Within DFT-r2SCAN, Fe–Sc–B glass (74 at.% Fe, 13 at.% Sc and 13 at.% B) (remark: a learned potential made the glass) is found to have a S_vib at T = 300 K of 3.26 k_B per atom and a zero-point energy of 43.2 meV atom⁻¹.

amorphous Zr65Ti22Bi13 oxide was studied in r2SCAN+rVV10 (remark: a learned potential made the glass), where its S_vib at T = 300 K equals 2.35 k_B per atom and its zero-point energy equals 67.3 meV atom⁻¹.

Within DFT-r2SCAN, amorphous Mo52Zr36Co12 (remark: a learned potential made the glass) is found to have a S_vib at T = 300 K of 4.28 k_B per atom and a zero-point energy of 28.5 meV atom⁻¹.

amorphous Zn67In33 oxide was studied in r2SCAN+rVV10 (remark: a learned potential made the glass), where its S_vib at T = 300 K equals 2.83 k_B per atom and its zero-point energy equals 57.6 meV atom⁻¹.